Calculated properties

[r²SCAN+rVV10] rhombohedral ordered Hg₀.₂Cd₀.₈S [#160]: elastic constant (C11) = 89.5 GPa, elastic constant (C12) = 52.5 GPa, elastic constant (C13) = 46.9 GPa, elastic constant (C33) = 94.1 GPa, elastic constant (C44) = 13.2 GPa, elastic constant (C14) = -7.3 GPa
[r²SCAN+rVV10] orthorhombic SrTe₂ [#62]: elastic constant (C11) = 65.5 GPa, elastic constant (C12) = 33.3 GPa, elastic constant (C13) = 23.3 GPa, elastic constant (C22) = 73.1 GPa, elastic constant (C23) = 22.0 GPa, elastic constant (C33) = 67.0 GPa
[r2SCAN meta-GGA] Cu2MnIn [Fm-3m]: elastic constant (C11) = 125 GPa, elastic constant (C12) = 105 GPa, elastic constant (C44) = 81.3 GPa
[r2SCAN meta-GGA] CoZn8 [I4/mmm]: elastic constant (C11) = 140 GPa, elastic constant (C12) = 65.9 GPa, elastic constant (C13) = 102 GPa, elastic constant (C33) = 116 GPa, elastic constant (C44) = 61.6 GPa, elastic constant (C66) = 45.9 GPa
[r2SCAN meta-GGA] Li2Ga [Cmcm]: elastic constant (C44) = 57.2 GPa, elastic constant (C55) = 11.3 GPa, elastic constant (C66) = 37.9 GPa
[r²SCAN+rVV10] CsSmMnSe3 [Cmcm]: elastic constant (C11) = 61.3 GPa, elastic constant (C12) = 15.6 GPa, elastic constant (C13) = 12.1 GPa, elastic constant (C22) = 34.6 GPa, elastic constant (C23) = 11.2 GPa, elastic constant (C33) = 80.9 GPa
[r2SCAN meta-GGA] cubic InPtCoZr [#216]: elastic constant (C11) = 206 GPa, elastic constant (C12) = 138 GPa, elastic constant (C44) = 95.7 GPa
[r²SCAN+rVV10] C12H12F3NO3S [P1]: elastic constant (C11) = 18.5 GPa, elastic constant (C12) = 8.0 GPa, elastic constant (C13) = 9.8 GPa, elastic constant (C22) = 26.0 GPa, elastic constant (C23) = 8.6 GPa, elastic constant (C33) = 22.5 GPa